Computed values

Cd2Zn2SSe3 [P3m1] was studied in Stillinger-Weber (force field), where its unit cell volume (8 atoms) equals 195.6 Å³.
Within Stillinger-Weber (force field), ZnCd4Te5 [Imm2, No. 44] is found to have a unit cell volume of 655.6 Å³ and a number of formula units Z of 2.
Within DFT-HSE06, Mo2W8NbTa [P-1, No. 2] is found to have a unit cell volume of 192.3 Å³ and a number of formula units Z of 1.
Within DFT-HSE06, Sn7Si3 [R3m, No. 160] is found to have a unit cell volume (hexagonal axes) of 905.5 Å³ and a number of formula units Z of 3.
D03 GaFe3 [Fm-3m, No. 225] was studied in DFT-r2SCAN, where its unit cell volume (16 atoms) equals 194.5 Å³ and its volume per atom equals 12.16 Å³.
Within DFT-r2SCAN, Sr3PdAl3Si2 [P-62m] is found to have a unit cell volume (9 atoms) of 203.6 Å³ and a volume per atom of 22.62 Å³.
Within r2SCAN+rVV10, C16H15NO3S [P-1, No. 2] is found to have a unit cell volume of 667.4 Å³, a number of formula units Z of 2 and a volume per atom of 9.270 Å³.
Within r2SCAN+U, CuSrF4 [I4_1/a, No. 88] is found to have a unit cell volume of 345.6 Å³, a number of formula units Z of 4 and a volume per atom of 14.40 Å³.
Hf2N2Se [P-3m1] was studied in PET-OMat-S (machine-learned potential), where its unit cell volume (5 atoms) equals 75.58 Å³ and its volume per atom equals 15.12 Å³.
AlMo2B2 [P4/mbm, No. 127] was studied in DFT-PBEsol, where its unit cell volume (10 atoms) equals 107.0 Å³ and its volume per atom equals 10.70 Å³.
Al3InP2Sb2 [Pmm2, No. 25] was studied in PET-MAD-S 1.6 (machine-learned potential), where its unit cell volume equals 207.4 Å³, its number of formula units Z equals 1 and its volume per atom equals 25.92 Å³.
Within WC, InZnAsTe [R3m, No. 160] is found to have a unit cell volume (hexagonal axes, 12 atoms) of 345.5 Å³.
Within LDA+U, rock-salt MgO is found to have a unit cell volume of 72.07 Å³ and a number of atoms in the cell of 8.
Within DFT-r2SCAN, SnCu2BeTe4 [I-42m, No. 121] is found to have a unit cell volume (Z = 2) of 432.4 Å³ and a volume per atom of 27.02 Å³.
Within DFT-PBE, MnBi2 [I4/mcm] is found to have a unit cell volume of 293.6 Å³ and a number of atoms in the cell of 12.
Within DFT-HSE06, MgSrP2O7 [P2_1/c, No. 14] is found to have a unit cell volume (44 atoms) of 567.6 Å³.
Within DFT-r2SCAN, Nd2Zn15Ge2 [R-3m] is found to have a unit cell volume (hexagonal axes) of 930.8 Å³, a number of atoms in the cell of 57 and a volume per atom of 16.33 Å³.
Sn2LiK4N3 [C2/c, No. 15] was studied in DFT-r2SCAN, where its unit cell volume (Z = 8) equals 2359 Å³.
IrLaGeN [P4/nmm, No. 129] was studied in PET-OMat-S (machine-learned potential), where its unit cell volume (8 atoms) equals 142.1 Å³.
Within MACE-MPA-0 (machine-learned potential), TiNbGe2 [Cmmm] is found to have a unit cell volume of 132.5 Å³ and a number of atoms in the cell of 8.
Within DFT-r2SCAN, Ir6ThLaB4 [P6/mmm, No. 191] is found to have a unit cell volume of 167.2 Å³, a number of atoms in the cell of 12 and a volume per atom of 13.94 Å³.
MoNbSnS6 [P3m1, No. 156] was studied in r2SCAN+rVV10, where its unit cell volume (9 atoms) equals 180.5 Å³ and its volume per atom equals 20.06 Å³.
Al5Ag [P6_3/mmc, No. 194] was studied in DFT-r2SCAN, where its unit cell volume equals 193.9 Å³ and its number of formula units Z equals 2.
Pt2Nb3Ta3 [R32, No. 155] was studied in MACE-MPA-0 (machine-learned potential), where its unit cell volume (hexagonal axes) equals 415.0 Å³ and its number of formula units Z equals 3.